Computed values

| compound | space group | functional | result |
|---|---|---|---|
| tetragonal Ba5Pd2Sn | I4/mcm, tetragonal | r2SCAN meta-GGA | energy above hull 21 meV/atom; cohesive energy 3.29 eV/atom; states at Fermi level 0.79 per eV per atom; unenhanced Sommerfeld coefficient 14.80 mJ/(mol K²); density 5.58 g/cm³; formation energy with spin-orbit coupling -0.583 eV/atom |
| orthorhombic BiWO4 | Cmcm, orthorhombic | r²SCAN+U | energy above hull 41 meV/atom; states at Fermi level 0.08 per eV per atom; unenhanced Sommerfeld coefficient 1.14 mJ/(mol K²); density 9.20 g/cm³; states at Fermi level with spin-orbit coupling 0.10 per eV per atom |
| rhombohedral La3Fe7Al2 | R-3m, rhombohedral | r2SCAN meta-GGA | energy above hull 175 meV/atom; cohesive energy 4.29 eV/atom; states at Fermi level 0.72 per eV per atom; unenhanced Sommerfeld coefficient 20.3 mJ/(mol K²); density 6.79 g/cm³ |
| monoclinic La2VN3 | C2/c, monoclinic | r2SCAN meta-GGA | energy above hull 0.0 meV/atom; cohesive energy 5.99 eV/atom; states at Fermi level 0.30 per eV per atom; unenhanced Sommerfeld coefficient 4.26 mJ/(mol K²); density 6.74 g/cm³ |